Computed values

V12NiSi3 (space group Pmmm)
functional: DFT (r2SCAN)
formation energy relative to the convex hull: 8 meV/atom
cohesive energy: 5.09 eV atom⁻¹
DOS at E$_{F}$: 1.05 per eV per atom
band value of the electronic specific heat coefficient: 39.5 mJ/(mol K²)
density ρ: 6.16 g cm⁻³

tetragonal HfGaAl$_{2}$ (space group I4/mmm)
functional: DFT (r2SCAN)
formation energy relative to the convex hull: 0.0 meV/atom
cohesive energy: 4.55 eV atom⁻¹
DOS at E$_{F}$: 0.27 per eV per atom
band value of the electronic specific heat coefficient: 2.52 mJ/(mol K²)
density ρ: 7.38 g cm⁻³
E$_{form}$ (SOC): -0.451 eV atom⁻¹

monoclinic Sr$_{5}$Ge$_{4}$ (space group C2/m)
functional: DFT (r2SCAN)
formation energy relative to the convex hull: 34 meV/atom
cohesive energy: 3.38 eV atom⁻¹
DOS at E$_{F}$: 0.27 per eV per atom
band value of the electronic specific heat coefficient: 5.76 mJ/(mol K²)
density ρ: 4.42 g cm⁻³

monoclinic La$_{2}$RhPt (space group P2$_{1}$/m)
functional: DFT (r2SCAN)
formation energy relative to the convex hull: 10 meV/atom
cohesive energy: 5.78 eV atom⁻¹
DOS at E$_{F}$: 0.53 per eV per atom
band value of the electronic specific heat coefficient: 5.04 mJ/(mol K²)
density ρ: 9.76 g cm⁻³
E$_{form}$ (SOC): -1.011 eV atom⁻¹

orthorhombic La$_{2}$Au$_{2}$Ge$_{3}$ (space group Cmcm)
functional: DFT (r2SCAN)
formation energy relative to the convex hull: 55 meV/atom
cohesive energy: 4.55 eV atom⁻¹
DOS at E$_{F}$: 0.25 per eV per atom
band value of the electronic specific heat coefficient: 4.20 mJ/(mol K²)
density ρ: 9.42 g cm⁻³
E$_{form}$ (SOC): -0.790 eV atom⁻¹

cubic ScMgCuZn (space group F$\bar{4}$3m)
functional: DFT (r2SCAN)
formation energy relative to the convex hull: 5 meV/atom
cohesive energy: 3.04 eV atom⁻¹
DOS at E$_{F}$: 0.50 per eV per atom
band value of the electronic specific heat coefficient: 4.72 mJ/(mol K²)
density ρ: 4.93 g cm⁻³

trigonal BaCaAu$_{2}$Sb$_{2}$ (space group P$\bar{3}$m1)
functional: r2SCAN+rVV10
formation energy relative to the convex hull: 0.0 meV/atom
cohesive energy: 3.94 eV atom⁻¹
DOS at E$_{F}$: 0.04 per eV per atom
band value of the electronic specific heat coefficient: 0.48 mJ/(mol K²)
density ρ: 8.18 g cm⁻³
E$_{form}$ (SOC): -0.995 eV atom⁻¹

NaCl-type NdSb
functional: r2SCAN+rVV10
remark: 4f levels left out
formation energy relative to the convex hull: 0.0 meV/atom
DOS at E$_{F}$: 0.11 per eV per atom
band value of the electronic specific heat coefficient: 0.54 mJ/(mol K²)
density ρ: 6.84 g cm⁻³
E$_{form}$ (SOC): -1.445 eV atom⁻¹
experimental value: formation enthalpy -58.8 kcal/mol (NaCl type)